{"formula": "Rh7Pt2", "sg": "P-31m", "xc": "r²SCAN", "conventional cell volume [Å³]": 127.1, "number of atoms in the cell": 9}
{"formula": "Zr3CuZn2", "sg": "P4mm", "xc": "MACE-MPA-0 (machine-learned potential)", "cell volume [Å³]": 110.0, "number of atoms in the cell": 6, "volume per atom [Å³]": 18.34}
{"formula": "bcc nickel", "xc": "PET-OMat-S (machine-learned potential)", "cell volume [Å³]": 21.66, "number of atoms in the cell": 2}
{"formula": "seleninyl difluoride", "sg": "Pca21", "xc": "SevenNet-0+D3(BJ) (machine-learned potential)", "unit-cell volume (16 atoms) [Å³]": 246.4}